Computed values

| formula | case | theory | remark | result |
|---|---|---|---|---|
| Ru (11-20) contact to single-layer BiOBr | - | r2SCAN+rVV10 with HSE06 band edges | this method failed a lab check: a barrier's change between two contacts, against spectra | Schottky barrier height for electrons -0.475 eV; Schottky barrier height for holes 3.59 eV |
| Cr(110) on BaO(110) (rock salt structure) | - | r2SCAN+rVV10 with HSE06 band edges | - | Schottky barrier height for electrons -0.07 eV |
| Pb (111) bonded to ZnO (10−10) | - | r2SCAN+rVV10 with HSE06 band edges | - | Schottky barrier height for electrons 0.00 eV |
| monolayer GeSe on Nb2CS2 | - | r2SCAN+rVV10 with HSE06 band edges | this method failed a lab check: a barrier's change between two contacts, against spectra | Schottky barrier height for electrons 1.80 eV; Schottky barrier height for holes 0.0689 eV |
| Te in place of Si at the interface of C54-TiSi2(311) on Si(111) | 1.3×10¹⁴ per cm² | r2SCAN | an idealized interface; this method failed its lab check | n-type Schottky barrier height 0.15 eV; hole barrier height 0.63 eV |
| Ni3Ge/β-Ga2O3 (010) Schottky contact | - | r2SCAN with HSE06 band edges | this method failed its lab check | Schottky barrier height for electrons 1.06 eV; Schottky barrier height for holes 3.13 eV |
| Pm-3m YPt3(110) on Pnma LaLuO3(100) | - | r2SCAN+rVV10 with HSE06 band edges | this method failed a lab check: a barrier's change between two metals on one substrate | Schottky barrier height for electrons 3.45 eV; Schottky barrier height for holes 3.10 eV |
| α-Pt2Si (101) deposited on tetragonal Ga2Te5 (100) | - | r2SCAN+rVV10 with HSE06 band edges | this method failed a lab check: a barrier's change between two metals on one substrate | Schottky barrier height for electrons 1.03 eV; Schottky barrier height for holes 0.46 eV |
| La2Sb/ZnO (10-10) Schottky contact | - | r2SCAN with HSE06 band edges | this method failed its lab check | Schottky barrier height for electrons -0.30 eV; Schottky barrier height for holes 2.80 eV |
| hexagonal MoN (10-10) deposited on γ-Bi2MoO6 (110) | - | r2SCAN+rVV10 with HSE06 band edges | this method failed a lab check: a barrier's change between two metals on one substrate | Schottky barrier height for electrons 0.446 eV; Schottky barrier height for holes 2.60 eV |
| Sb(0001) on Ta3N5(110) (pseudobrookite structure) | - | r2SCAN+rVV10 with HSE06 band edges | - | Schottky barrier height for electrons 0.74 eV |
| fcc Al (110) deposited on rhombohedral RbIO3 (11-20) | - | r2SCAN+rVV10 with HSE06 band edges | this method failed a lab check: a barrier's change between two metals on one substrate | Schottky barrier height for electrons 0.764 eV; Schottky barrier height for holes 2.82 eV |
| Au (001) bonded to diamond-structured C (110) | - | r2SCAN+rVV10 with HSE06 band edges | - | Schottky barrier height for electrons 3.82 eV |
| hexagonal Nb2AlC (0001) deposited on trigonal GaPO4 (10-10), fit 2 | - | r2SCAN+rVV10 with HSE06 band edges | this method failed a lab check: a barrier's change between two metals on one substrate | Schottky barrier height for electrons 0.553 eV; Schottky barrier height for holes 6.16 eV |
| ZrGe/AlGaN2 (000-1) Schottky contact | - | r2SCAN with HSE06 band edges | this method failed its lab check | Schottky barrier height for electrons 1.48 eV; Schottky barrier height for holes 2.70 eV |
| ScCu/Ge (111) Schottky contact | - | r2SCAN with HSE06 band edges | this method failed its lab check | Schottky barrier height for electrons 0.18 eV; Schottky barrier height for holes 0.47 eV |
| monolayer WSe2 on Ca2N | - | r2SCAN+rVV10 with HSE06 band edges | this method failed a lab check: a barrier's change between two contacts, against spectra | Schottky barrier height for electrons 0.633 eV; Schottky barrier height for holes 1.12 eV |
| Tl on CdTe(001) | - | r2SCAN with HSE06 band edges | this method failed a lab check: a barrier's change between two contacts on one III–V crystal; this method failed a lab check: a barrier's change between two nitrides or other such compounds on Si or Ge | Schottky barrier height for electrons 0.156 eV; Schottky barrier height for holes 1.09 eV |
| Ta2Si on Si(001), with segregated S | - | r2SCAN with HSE06 band edges | this method failed its lab check | Schottky barrier height for electrons 0.29 eV; Schottky barrier height for holes 0.83 eV |
| δ-Ni2Si (001) deposited on rhombohedral MnTiO3 (10-14) | - | r2SCAN+rVV10 with HSE06 band edges | this method failed a lab check: a barrier's change between two metals on one substrate | Schottky barrier height for electrons 1.30 eV; Schottky barrier height for holes 2.05 eV |
| tetragonal CuAl2 (110) deposited on monoclinic Sc2Si2O7 (010) | - | r2SCAN+rVV10 with HSE06 band edges | this method failed a lab check: a barrier's change between two metals on one substrate | Schottky barrier height for electrons 1.55 eV; Schottky barrier height for holes 4.84 eV |
| C49 ZrSi2 (001) deposited on cubic ScPtSb (110) | - | r2SCAN+rVV10 with HSE06 band edges | this method failed a lab check: a barrier's change between two metals on one substrate | Schottky barrier height for electrons 0.72 eV; Schottky barrier height for holes 0.06 eV |
| P42/mnm IrO2(100) on R3c BiFeO3(11-20) | - | r2SCAN+rVV10 with HSE06 band edges | this method failed a lab check: a barrier's change between two metals on one substrate | Schottky barrier height for electrons 1.47 eV; Schottky barrier height for holes 1.91 eV |
| Ta(110) on TiO2(101) (anatase structure) | - | r2SCAN+rVV10 with HSE06 band edges | - | Schottky barrier height for electrons 0.00278 eV |